| crystal | space group | method | result |
|---|---|---|---|
| La3Cu7Si4 | C2/m | r²SCAN | PDOS(E<sub>F</sub>) of lanthanum 5d orbitals per eV per atom of La 0.63; PDOS(E<sub>F</sub>) of lanthanum 4f orbitals per eV per atom of La 0.067; PDOS(E<sub>F</sub>) of copper 3d orbitals per eV per atom of Cu 0.095; PDOS(E<sub>F</sub>) of silicon 3p orbitals per eV per atom of Si 0.34 |
| InTiSe<sub>2</sub> | P-6m2 | r²SCAN | PDOS(E<sub>F</sub>) of indium 5s orbitals per eV per atom of In 0.17; PDOS(E<sub>F</sub>) of indium 5p orbitals per eV per atom of In 0.31; PDOS(E<sub>F</sub>) of titanium 3d orbitals per eV per atom of Ti 1.27; PDOS(E<sub>F</sub>) of selenium 4p orbitals per eV per atom of Se 0.11 |
| La2Pt4B | P21/m | r²SCAN | PDOS(E<sub>F</sub>) of lanthanum 5d orbitals per eV per atom of La 0.41; PDOS(E<sub>F</sub>) of lanthanum 4f orbitals per eV per atom of La 0.050; PDOS(E<sub>F</sub>) of platinum 5d orbitals per eV per atom of Pt 0.14; PDOS(E<sub>F</sub>) of boron 2p orbitals per eV per atom of B 0.30 |
| Ag6Au5Sb | C2/m | r²SCAN | PDOS(E<sub>F</sub>) of silver 4d orbitals per eV per atom of Ag 0.041; PDOS(E<sub>F</sub>) of gold 5d orbitals per eV per atom of Au 0.092; PDOS(E<sub>F</sub>) of antimony 5s orbitals per eV per atom of Sb 0.076; PDOS(E<sub>F</sub>) of antimony 5p orbitals per eV per atom of Sb 0.64 |
| VFe<sub>2</sub>Al<sub>5</sub> | I4/mmm | r²SCAN | PDOS(E<sub>F</sub>) of vanadium 3d orbitals per eV per atom of V 0.89; PDOS(E<sub>F</sub>) of iron 3d orbitals per eV per atom of Fe 0.56; PDOS(E<sub>F</sub>) of aluminum 3p orbitals per eV per atom of Al 0.13 |
| BaCuBi<sub>2</sub> | P4/nmm | r2SCAN+rVV10 | PDOS(E<sub>F</sub>) of barium 5d orbitals per eV per atom of Ba 0.46; PDOS(E<sub>F</sub>) of copper 3d orbitals per eV per atom of Cu 0.18; PDOS(E<sub>F</sub>) of bismuth 6s orbitals per eV per atom of Bi 0.017; PDOS(E<sub>F</sub>) of bismuth 6p orbitals per eV per atom of Bi 0.63 |
| NbVMn | Amm2 | r²SCAN | PDOS(E<sub>F</sub>) of niobium 4d orbitals per eV per atom of Nb 0.59; PDOS(E<sub>F</sub>) of vanadium 3d orbitals per eV per atom of V 0.77; PDOS(E<sub>F</sub>) of manganese 3d orbitals per eV per atom of Mn 0.72 |
| YNi<sub>3</sub>Rh<sub>2</sub> | Cmmm | r²SCAN | PDOS(E<sub>F</sub>) of yttrium 4d orbitals per eV per atom of Y 0.22; PDOS(E<sub>F</sub>) of nickel 3d orbitals per eV per atom of Ni 0.97; PDOS(E<sub>F</sub>) of rhodium 4d orbitals per eV per atom of Rh 1.09 |